| crystal | space group | method | result |
|---|---|---|---|
| Hf6ZnAl | P4/mmm, no. 123 | r2SCAN | formation energy relative to the convex hull 45 meV/atom; cohesion energy 5.57 eV per atom; D(EF) 0.86 per eV per atom; unrenormalized Sommerfeld coefficient γ0 16.24 mJ/(mol K²); mass per unit volume 12.12 g cm⁻³; formation energy with SOC -0.156 eV per atom |
| Ba2MgIn | Fm-3m | r2SCAN | formation energy relative to the convex hull 70 meV/atom; cohesion energy 2.35 eV per atom; D(EF) 0.91 per eV per atom; unrenormalized Sommerfeld coefficient γ0 8.60 mJ/(mol K²); mass per unit volume 4.32 g cm⁻³ |
| BaMg2ZnGe | I4mm, no. 107 | r2SCAN | formation energy relative to the convex hull 42 meV/atom; cohesion energy 2.56 eV per atom; D(EF) 0.37 per eV per atom; unrenormalized Sommerfeld coefficient γ0 4.30 mJ/(mol K²); mass per unit volume 4.27 g cm⁻³ |
| Ca2MgPd3Al4 | P-4m2, no. 115 | r2SCAN | formation energy relative to the convex hull 107 meV/atom; cohesion energy 3.87 eV per atom; D(EF) 0.50 per eV per atom; unrenormalized Sommerfeld coefficient γ0 11.7 mJ/(mol K²); mass per unit volume 4.50 g cm⁻³ |
| Ti3Ni7As4 | C2/m, no. 12 | r2SCAN | formation energy relative to the convex hull 12 meV/atom; cohesion energy 4.74 eV per atom; D(EF) 0.57 per eV per atom; unrenormalized Sommerfeld coefficient γ0 18.9 mJ/(mol K²); mass per unit volume 7.84 g cm⁻³ |
| VRh2Pt3 | Fddd, no. 70 | r2SCAN | formation energy relative to the convex hull 55 meV/atom; cohesion energy 5.76 eV per atom; D(EF) 1.05 per eV per atom; unrenormalized Sommerfeld coefficient γ0 14.82 mJ/(mol K²); mass per unit volume 16.19 g cm⁻³; formation energy with SOC -0.330 eV per atom |
| PdSnTe | Pca21, no. 29 | r2SCAN | formation energy relative to the convex hull 20 meV/atom; cohesion energy 3.64 eV per atom; D(EF) 0.17 per eV per atom; unrenormalized Sommerfeld coefficient γ0 1.23 mJ/(mol K²); mass per unit volume 8.26 g cm⁻³; formation energy with SOC -0.423 eV per atom |
| SrCaLa14 | P4/mmm, no. 123 | r2SCAN | formation energy relative to the convex hull 22 meV/atom; cohesion energy 3.66 eV per atom; D(EF) 0.88 per eV per atom; unrenormalized Sommerfeld coefficient γ0 33.1 mJ/(mol K²); mass per unit volume 5.38 g cm⁻³ |
| Sr4PtAsO | I4mm, no. 107 | r2SCAN+rVV10 | formation energy relative to the convex hull 83 meV/atom; cohesion energy 4.40 eV per atom; D(EF) 0.34 per eV per atom; unrenormalized Sommerfeld coefficient γ0 5.60 mJ/(mol K²); mass per unit volume 5.69 g cm⁻³; formation energy with SOC -1.547 eV per atom |
| Y8AsP3Te3 | R-3m | r2SCAN+rVV10 | formation energy relative to the convex hull 55 meV/atom; cohesion energy 5.39 eV per atom; D(EF) 0.44 per eV per atom; unrenormalized Sommerfeld coefficient γ0 15.6 mJ/(mol K²); mass per unit volume 5.22 g cm⁻³; formation energy with SOC -1.660 eV per atom |
| Nb3FeRu2 | Cmmm, no. 65 | r2SCAN | formation energy relative to the convex hull 55 meV/atom; cohesion energy 6.28 eV per atom; D(EF) 0.55 per eV per atom; unrenormalized Sommerfeld coefficient γ0 7.80 mJ/(mol K²); mass per unit volume 9.61 g cm⁻³ |
| Ta6WAl | Pm-3, no. 200 | r2SCAN | formation energy relative to the convex hull 40 meV/atom; cohesion energy 7.52 eV per atom; D(EF) 0.83 per eV per atom; unrenormalized Sommerfeld coefficient γ0 15.68 mJ/(mol K²); mass per unit volume 15.37 g cm⁻³; formation energy with SOC -0.107 eV per atom |
| Y2CuIn3 | P3m1 | r2SCAN | formation energy relative to the convex hull 7 meV/atom; cohesion energy 3.76 eV per atom; D(EF) 0.15 per eV per atom; unrenormalized Sommerfeld coefficient γ0 2.10 mJ/(mol K²); mass per unit volume 6.82 g cm⁻³ |
| Ba3Ag4Au4 | Immm, no. 71 | r2SCAN | formation energy relative to the convex hull 35 meV/atom; cohesion energy 3.35 eV per atom; D(EF) 0.31 per eV per atom; unrenormalized Sommerfeld coefficient γ0 8.0 mJ/(mol K²); mass per unit volume 9.14 g cm⁻³; formation energy with SOC -0.500 eV per atom |
| VS2 | I-4m2, no. 119 | r2SCAN | formation energy relative to the convex hull 63 meV/atom; cohesion energy 4.51 eV per atom; D(EF) 0.37 per eV per atom; unrenormalized Sommerfeld coefficient γ0 2.64 mJ/(mol K²); mass per unit volume 3.49 g cm⁻³ |
| CsRh2O4 | Pmmn, no. 59 | r2SCAN | formation energy relative to the convex hull 0.0 meV/atom; cohesion energy 4.46 eV per atom; D(EF) 0.55 per eV per atom; unrenormalized Sommerfeld coefficient γ0 9.03 mJ/(mol K²); mass per unit volume 5.93 g cm⁻³ |